Calculated properties

PbFCl-type NdSF (001) on a cubic Si (100) substrate by r2SCAN+rVV10 => work of separation (WoS) 1.09 J/m², shortest film–substrate distance 2.32 angstrom, interface dipole Δ -0.425 eV
Na4SrF6 (R-3c) by r2SCAN => splitting of the top two valence bands 0.00 eV
CHfTeZr (P6_3mc, No. 186) by r2SCAN => Re ε_r at 633 nm wavelength 0.04, imaginary part of the relative permittivity at 633 nm 13
ZnSc2S4 (zinc scandium sulfide) (Pnma, No. 62) by r2SCAN => principal EFG component V_zz at the Zn site 1.16 ×10²¹ V/m², asymmetry parameter of the electric field gradient at Zn 0.99, magnitude of e²qQ/h at the Zn site 3.43 MHz, highest ν_NQR(Zn) 0.908 MHz